HSE03 predicts that CeAgAs2 (P4/nmm) (remark: other calculations of this phase find no net moment) has a magnetic moment of 0.86 μB per formula unit. r2SCANh predicts that InPa3N6 (Ia-3) has a magnetic moment of 0.00 μB per formula unit. r2SCAN+rVV10 predicts that Pd2Ir2S5 (Pbcn) has a magnetic moment of 0.00 μB per formula unit. r2SCAN+rVV10 predicts that RbNaTiO3 (Cmcm) has a magnetic moment of 0.00 μB per formula unit. DFT-r2SCAN predicts that RhIrB2 (C2/m) has a magnetic moment of 0.00 μB per formula unit. r2SCAN+rVV10 gives Mn4O3Se (P-4m2) a magnetic moment of 0.00 μB per formula unit. DFT-r2SCAN gives chalcopyrite MgSiAs2 (I-42d) a magnetic moment of 0.00 μB per formula unit. r2SCAN+rVV10 gives Cu2Bi4Te (C2/m) a magnetic moment of 0.00 μB per formula unit. DFT-r2SCAN predicts that TaO(AsO4) (P4/n) has a magnetic moment of 0.00 μB per formula unit. DFT-r2SCAN gives MgWO4·H2O (P2_1/c) a magnetic moment of 0.00 μB per formula unit. DFT-r2SCAN predicts that W6Co5Al2 (C2/m) (remark: the magnetic order is undecided) has a magnetic moment of 1.45 μB per formula unit. rev-vdW-DF2 gives GaSnSe (P-3m1) a magnetic moment of 0.00 μB per formula unit. DFT-r2SCAN predicts that K2ZnZrS4 (Cm) has a magnetic moment of 0.00 μB per formula unit. DFT-PBE predicts that ZrCr6AlSn5 (P-6m2) has a magnetic moment of 0.00 μB per formula unit. DFT-HSE06 gives NaAgGa2O4 (P-3m1) a magnetic moment of 0.00 μB per formula unit. rev-vdW-DF2 gives zirconium trisulphide (P2_1/m) a magnetic moment of 0.00 μB per formula unit. PBE+U predicts that Tl6CoO4 (P4_2/nmc) (remark: another spin order may be lower) has a magnetic moment of 3.00 μB per formula unit. DFT-r2SCAN gives SrBi2Po4 (R-3m) a magnetic moment of 0.00 μB per formula unit. r2SCAN+D4 gives antimony(III) azide (R-3) a magnetic moment of 0.00 μB per formula unit. DFT-r2SCAN predicts that Rb2WO2F4 (Ama2) has a magnetic moment of 0.00 μB per formula unit. DFT-r2SCAN predicts that CoRh3Sb4 (Pm) has a magnetic moment of 0.00 μB per formula unit. DFT-r2SCAN gives SrMnTa2N4 (Cmcm) a magnetic moment of 0.00 μB per formula unit. DFT-r2SCAN predicts that Ti2ZnAl (P4/mmm) has a magnetic moment of 0.00 μB per formula unit. HSEsol gives Pb3NiO4 (R-3c) (remark: another spin order may be lower) a magnetic moment of 2.0 μB per formula unit. r2SCAN+rVV10 gives HgCdGeTe4 (I-4) a magnetic moment of 0.00 μB per formula unit. DFT (LDA) gives Y4Ti4Pb3Ge (I4mm) a magnetic moment of 0.00 μB per formula unit. DFT-r2SCAN predicts that Ba2Ag4O3 (R-3m) (remark: the magnetic order is undecided) has a magnetic moment of 0.51 μB per formula unit. r2SCAN0 gives Cs3BS3 (R-3c) a magnetic moment of 0.00 μB per formula unit. r2SCANh gives Hf11RuN16 (P2) a magnetic moment of 0.00 μB per formula unit. DFT-r2SCAN predicts that La2PaPO4 (R-3m) has a magnetic moment of 0.00 μB per formula unit. DFT-HSE06 gives Fe2Co2Ge (R-3m) a magnetic moment of 9.38 μB per formula unit. r2SCAN+U predicts that Fe2O3 (Pna21) has a magnetic moment of 0.00 μB per formula unit.